Calculated properties

Crystal & Symmetry & Theory & Remark & Result \\
\hline
LaGaTe2 & #26 & DFT-HSE06 & - & cell volume V (16 atoms) 502.7 Å³ \\
Pt3CoSi4 & Pm & DFT-PBEsol & - & cell volume V (8 atoms) 111.7 Å³ \\
SrNi4O8 & #166 & DFT-r2SCAN & - & cell volume V (hexagonal axes, Z = 3) 496.1 Å³ \\
Cd5ZnSSe5 & #156 & SevenNet-0 (machine-learned potential) & - & cell volume V (Z = 1) 339.6 Å³ \\
RuIrNi3Al5 & Cm & SevenNet-0 (machine-learned potential) & - & cell volume V (20 atoms) 279.4 Å³ \\
Al2RuFeO6 & #146 & DFT-PBEsol & doubtful & cell volume V (hexagonal axes) 280.8 Å³; number of formula units Z 3 \\
GaAlO3 & #8 & MACE-MPA-0 (machine-learned potential) & - & cell volume V 205.7 Å³; number of atoms in the cell 20 \\
Ta2Se & #129 & r2SCAN+rVV10 & - & cell volume V (Z = 2) 113.2 Å³ \\
HfFeAlH & C2/m & DFT-r2SCAN & - & cell volume V (16 atoms) 196.0 Å³; volume per atom 12.25 Å³ \\
2H delafossite silver aluminum oxide & - & DFT-r2SCAN & - & cell volume V (Z = 2) 88.08 Å³ \\
V2PdCu & #123 & MACE-MPA-0 (machine-learned potential) & - & cell volume V (Z = 1) 54.15 Å³ \\
AgCu2Al3 & P-3m1 & HSE03+SOC & - & cell volume V (6 atoms) 87.08 Å³ \\
LiHg2BSe4 & #82 & MACE-MPA-0 (machine-learned potential) & - & cell volume V 382.2 Å³; number of formula units Z 2; volume per atom 23.88 Å³ \\
Ga6As2Sb3P & #8 & MACE-MPA-0+D3(BJ) (machine-learned potential) & - & cell volume V (Z = 2) 605.5 Å³ \\
La3Al2Sn4 & C2/m & DFT-r2SCAN & - & cell volume V 510.8 Å³; number of atoms in the cell 18 \\
NbRuMo2 & #44 & r2SCAN+SOC & - & cell volume V 125.5 Å³; number of atoms in the cell 8 \\
gadolinium aluminate & #12 & MACE-MPA-0 (machine-learned potential) & - & cell volume V (20 atoms) 265.4 Å³ \\
TiMn & #221 & DFT-r2SCAN & - & cell volume V (Z = 1) 27.78 Å³ \\
Fe6PtNi & #187 & MACE-MPA-0 (machine-learned potential) & - & cell volume V 99.94 Å³; number of formula units Z 1 \\
Hg4SeS & R-3m & MACE-MPA-0 (machine-learned potential) & - & cell volume V (hexagonal axes) 898.7 Å³; number of atoms in the cell 36 \\
TiCo4Ir & #216 & DFT-r2SCAN & - & cell volume V 290.6 Å³; number of formula units Z 4 \\
BiRuTi2O6 & R3 & DFT-PBEsol & - & cell volume V (hexagonal axes, 30 atoms) 339.0 Å³ \\
BiMnAlO5 & #55 & r2SCAN+U & - & cell volume V 355.8 Å³; number of formula units Z 4 \\
NiAs-type titanium arsenide & - & DFT-PBE & - & cell volume V 71.17 Å³; number of formula units Z 2; volume per atom 17.79 Å³ \\